compound, symmetry, system, functional, remark, result
AlGa2Ta5, "I4/mcm, No. 140", -, DFT (r2SCAN), -, formation energy -0.3 eV per atom
IrLa4PdTe2, "P2/m, No. 10", "neutral tellurium-on-iridium antisite, relative to the pure elements, supercell of 32 atoms", DFT (r2SCAN), -, defect formation enthalpy ΔHf -2.0 eV
As2HfNi (001), "Pnma, No. 62", 19.4 Å thin film, DFT (r2SCAN), -, work function Φ 4.8 eV
B6Ba7O18Sn, "R-3, No. 148", -, DFT (r2SCAN), -, n-type DOS effective mass 0.69 m0; Nc at room temperature 1.5e+19 per cm³; energy separation to the next conduction band 1.35 eV; hole mass 16 m0; hole DOS mass mdh 18 m0; valence band effective density of states Nv at room temperature 1.9e+21 per cm³
NbO12Y6, "R-3, No. 148", -, MACE-MPA-0 (machine-learned potential), -, formation energy -3.5 eV per atom
GeSc2Se, "I41/amd, No. 141", temperature: 300, Boltzmann equation in r2SCAN, -, "⟨Γ/ω⟩ (phonon BTE, r2SCAN, 300 K) 0.50 %; coherence fraction κC/(κP + κC) at room temperature from r2SCAN BTE calculations 2.27 %"
AlPt4Ti, "Cmmm, No. 65", (001) plane strained biaxially by +1%, EAM (force field), doubtful: it relaxed to a cell whose proportions differ from the given one's by over 8%, lowest zone-center optical phonon frequency (negative if imaginary) 72.57 cm-1
Pt2RhZn, "P4/mmm, No. 123", -, DFT (r2SCAN), -, B0 234 GPa